L11 CoPt (space group R-3m, rhombohedral) was studied in MACE-MPA-0 (machine-learned potential), where its volume of the conventional unit cell (hexagonal axes) equals 82.25 Å³ and its number of atoms in the cell equals 6. cubic VW (space group Pm-3m, cubic) was studied in LAK, where its volume of the conventional unit cell equals 29.69 Å³ and its number of formula units Z equals 1. Within r²SCAN+rVV10, tetragonal CsAgO (space group I4/mmm, tetragonal) is found to have a volume of the conventional unit cell (Z = 8) of 629.3 Å³. Ga3PAs2 (space group Imm2) was studied in SevenNet-0 (machine-learned potential), where its volume of the conventional unit cell equals 272.3 Å³ and its number of formula units Z equals 2. Within DFT-PBEsol, Ca2RhAgGa (space group Imm2) is found to have a volume of the conventional unit cell (10 atoms) of 214.6 Å³ and a volume per atom of 21.46 Å³. Within DFT-r2SCAN, tetragonal Ba2VS4 (space group I4/mmm, tetragonal) is found to have a volume of the conventional unit cell (14 atoms) of 345.1 Å³. hexagonal Re2GaC (space group P-6m2, hexagonal) was studied in DFT-r2SCAN, where its volume of the conventional unit cell equals 49.46 Å³, its number of formula units Z equals 1 and its volume per atom equals 12.37 Å³. Within DFT-r2SCAN, orthorhombic Nb3Mo5 (space group Fmmm, orthorhombic) is found to have a volume of the conventional unit cell of 524.1 Å³ and a number of formula units Z of 4. Within DFT-r2SCAN, tetragonal ordered MgSe0.2S0.8 (space group I4/mmm, tetragonal) is found to have a volume of the conventional unit cell (20 atoms) of 364.0 Å³ and a volume per atom of 18.20 Å³. orthorhombic lithium iron orthosilicate (space group Pmn21, orthorhombic) was studied in DFT-HSE06, where its volume of the conventional unit cell (Z = 2) equals 164.5 Å³ and its volume per atom equals 10.28 Å³. Within r²SCANh, orthorhombic AgAlSnS4 (space group Imma, orthorhombic) is found to have a volume of the conventional unit cell of 574.8 Å³ and a number of atoms in the cell of 28. monoclinic FeSb2Se4 (space group C2/m, monoclinic) was studied in r²SCAN+rVV10, where its volume of the conventional unit cell (Z = 4) equals 709.5 Å³ and its volume per atom equals 25.34 Å³. Within PET-OMat-S (machine-learned potential), hexagonal TaTi5 (space group P6/mmm, hexagonal) is found to have a volume of the conventional unit cell (6 atoms) of 104.3 Å³. Within DFT-PBE, TaVSe5 (space group Pm) is found to have a volume of the conventional unit cell (7 atoms) of 239.9 Å³. Within DFT-PBEsol, trigonal Ho2CN2O2 (space group P-3m1, trigonal) is found to have a volume of the conventional unit cell of 95.03 Å³ and a number of atoms in the cell of 7. cubic MgZnAl4O8 (space group F-43m, cubic) was studied in MACE-MPA-0+D3(BJ) (machine-learned potential), where its volume of the conventional unit cell equals 534.6 Å³ and its number of atoms in the cell equals 56.